First-principles data

DFT (r2SCAN) predicts that orthorhombic As$_{2}$Cr (Pnnm) has a net magnetic moment of 0.00 μB/atom. DFT (r2SCAN) gives cubic Cr$_{4}$CuInS$_{8}$ (F-43m) a net magnetic moment of 0.00 μB/atom. hybrid DFT (HSE06) predicts that orthorhombic AlCuTe$_{2}$ (Pmc2$_{1}$) has a net magnetic moment of 0.00 μB/atom. DFT (r2SCAN) gives monoclinic FeHf$_{8}$Zn$_{2}$ (C2/m) a net magnetic moment of 0.05 μB/atom. DFT (r2SCAN) gives cubic LaMn$_{7}$Pt$_{24}$ (Pm-3m) a net magnetic moment of 1.02 μB/atom. r2SCAN+rVV10 gives monoclinic BeO$_{5}$Si$_{2}$ (C2/m) a net magnetic moment of 0.00 μB/atom. DFT (r2SCAN) predicts that Ba3Ru2IrO9 (R-3m) has a net magnetic moment of 0.00 μB/atom. HSEsol predicts that rhombohedral CaO$_{3}$Sn (R-3) has a net magnetic moment of 0.00 μB/atom. r2SCAN+rVV10 predicts that trigonal FSb$_{2}$W (P3) has a net magnetic moment of 0.00 μB/atom. r2SCANh predicts that Na2IrN (P3121) has a net magnetic moment of 0.00 μB/atom. r2SCANh predicts that Ca8Mg8ZrO4(AsO4)7F8 (C2) (remark: the magnetic order is undecided) has a net magnetic moment of 0.02 μB/atom. vdW-DF-cx predicts that UAs2 (P4/nmm) (remark: in its own antiferromagnetic order) has a net magnetic moment of 0.00 μB/atom. r2SCAN+U predicts that orthorhombic Fe$_{4}$O$_{11}$Sr$_{4}$ (Pnnm) has a net magnetic moment of 0.00 μB/atom. DFT (r2SCAN) gives orthorhombic CoSc$_{4}$Se (Pnma) a net magnetic moment of 0.00 μB/atom. r2SCAN+U predicts that monoclinic CuF$_{6}$FeTl (C2) has a net magnetic moment of 0.44 μB/atom. DFT (r2SCAN) gives Ca2Y6BiSe7 (Fm-3m) a net magnetic moment of 0.00 μB/atom.